Computed values

compound, symmetry, theory, result
Co2 La1 O5 Ra1, C2/m, r2SCAN+U, effective density of valence states at 300 K 3.1e+20 per cm³; distance to the next valence band of its spin 0.03 eV; distance to the valence top of the other spin 0.23 eV
(NH4)2CrF6, P-3m1, r2SCAN+U+rVV10, effective density of valence states at 300 K 8.9e+20 per cm³; distance to the next valence band of its spin 0.00 eV; distance to the valence top of the other spin 1.59 eV
Bi2 Co1 Mn1 O6, C2/c, r2SCAN+U, effective density of valence states at 300 K 1.9e+20 per cm³; distance to the next valence band of its spin 0.00 eV; distance to the valence top of the other spin 0.06 eV
Rb3K3CrCl8, C2/m, r2SCAN+U+rVV10, effective density of valence states at 300 K 7.4e+20 per cm³; distance to the next valence band of its spin 0.87 eV; distance to the valence top of the other spin 2.24 eV
RbPu4O12, C2/m, r²SCAN, effective density of valence states at 300 K 1.6e+20 per cm³; distance to the next valence band of its spin 0.24 eV; distance to the valence top of the other spin 1.16 eV
Am1 Ba2 O6 Sn1, Fm3̄m, r²SCAN, effective density of valence states at 300 K 6.2e+19 per cm³; distance to the next valence band of its spin 0.36 eV; distance to the valence top of the other spin 1.41 eV
Mg1 Mn5 O24 P6 Ti1, P1, r2SCAN+U, effective density of valence states at 300 K 4.1e+20 per cm³; distance to the next valence band of its spin 0.45 eV; distance to the valence top of the other spin 0.58 eV
Cl5 Cs1 Cu1 Mn1, C2/c, r2SCAN+U+rVV10, effective density of valence states at 300 K 6.2e+19 per cm³; distance to the next valence band of its spin 0.18 eV; distance to the valence top of the other spin 0.69 eV
C₂₀H₂₂CuO₄, P1̄, r2SCAN+rVV10, effective density of valence states at 300 K 3.1e+20 per cm³; distance to the next valence band of its spin 0.34 eV; distance to the valence top of the other spin 0.10 eV
F1 O5 V3, P1̄, r2SCAN+U, effective density of valence states at 300 K 2e+20 per cm³; distance to the next valence band of its spin 0.02 eV; distance to the valence top of the other spin 1.62 eV
Ca2 Cl9 Cs3 Cu1, C2/m, r2SCAN+rVV10, effective density of valence states at 300 K 3e+20 per cm³; distance to the next valence band of its spin 0.60 eV; distance to the valence top of the other spin 0.39 eV
Al1 Ba2 Pu1 S5, Cmc2₁, r2SCAN+rVV10, effective density of valence states at 300 K 2.9e+20 per cm³; distance to the next valence band of its spin 0.00 eV; distance to the valence top of the other spin 1.49 eV
F6 Ir1 Mg1, R3̄, r²SCAN, effective density of valence states at 300 K 2.1e+21 per cm³; distance to the next valence band of its spin 0.00 eV; distance to the valence top of the other spin 0.29 eV
CsEuP4O12, P21/c, r²SCAN, effective density of valence states at 300 K 5.3e+20 per cm³; distance to the next valence band of its spin 0.00 eV; distance to the valence top of the other spin 0.20 eV
Cl9 Na1 Rb3 Ti2, Cm, r2SCAN+U+rVV10, effective density of valence states at 300 K 3.7e+20 per cm³; distance to the next valence band of its spin 0.04 eV; distance to the valence top of the other spin 2.73 eV
Ca(BC₄N₄)₂·3H₂O, P1̄, r2SCAN+rVV10, effective density of valence states at 300 K 1.8e+21 per cm³; distance to the next valence band 0.01 eV
Mg2UMoO6, R3, r2SCAN+U, effective density of valence states at 300 K 1.2e+21 per cm³; distance to the next valence band of its spin 0.02 eV; distance to the valence top of the other spin 1.67 eV
Ba2 H1 O10 Ru3, P2₁2₁2₁, r²SCAN, effective density of valence states at 300 K 7.8e+20 per cm³; distance to the next valence band of its spin 0.00 eV; distance to the valence top of the other spin 0.14 eV
CrPSe, P213, r²SCAN, effective density of valence states at 300 K 4.8e+19 per cm³; distance to the next valence band of its spin 0.05 eV; distance to the valence top of the other spin 0.17 eV
Pa1 S8 Tl3 U3, R3̄m, r2SCAN+rVV10, effective density of valence states at 300 K 1.7e+19 per cm³; distance to the next valence band of its spin 0.05 eV; distance to the valence top of the other spin 2.06 eV
Li1 Pu1 Rb1 S3, P2₁/m, r2SCAN+rVV10, effective density of valence states at 300 K 7.9e+19 per cm³; distance to the next valence band of its spin 0.02 eV; distance to the valence top of the other spin 0.62 eV
F2 O4 V3, Pc, r2SCAN+U, effective density of valence states at 300 K 3.2e+20 per cm³; distance to the next valence band of its spin 0.00 eV; distance to the valence top of the other spin 2.09 eV
C₈H₁₆Mn₃N₆O₁₆, P1̄, r2SCAN+U+rVV10, effective density of valence states at 300 K 2.1e+20 per cm³; distance to the next valence band of its spin 0.41 eV; distance to the valence top of the other spin 0.60 eV